First-principles data

| formula | space group | system | method | remark | result |
|---|---|---|---|---|---|
| Zr$_3$SiO$_8$ | I$\bar{4}$2m | aluminum on the silicon site | HSE06 | - | (-/+) defect level above the top of the valence band 0.86 eV; (-/+) defect level below the bottom of the conduction band 4.80 eV |
| BiSb3Te6 | R3m | Sb vacancy, site 3a at 0 0 0.6 | r2SCAN+rVV10 with HSE06 band edges | - | (-/0) defect level above the top of the valence band 0.00 eV; (-/0) defect level below the bottom of the conduction band 0.54 eV; (2-/-) defect level above the top of the valence band 0.00 eV; (2-/-) defect level below the bottom of the conduction band 0.53 eV; (3-/2-) defect level above the top of the valence band 0.01 eV; (3-/2-) defect level below the bottom of the conduction band 0.53 eV |
| monoclinic ZrO$_2$ | - | barium on the zirconium site | r2SCAN | the host may rearrange around Ba_Zr(+1); a lower state of Ba_Zr(+1) may be missing; the host may rearrange around Ba_Zr(0) | (0/+) defect level above the top of the valence band 0.22 eV |
| Be$_2$Sn$_2$As$_3$P | C2 | oxygen on the arsenic site, multiplicity 4, Wyckoff letter c, fractional position 0.25, 0.74, 0.7 | r2SCAN with HSE06 band edges | further charges may be stable | (-/+) defect level above the top of the valence band 0.13 eV; (-/+) defect level below the bottom of the conduction band 1.23 eV; (2-/-) defect level above the top of the valence band 1.13 eV; (2-/-) defect level below the bottom of the conduction band 0.23 eV |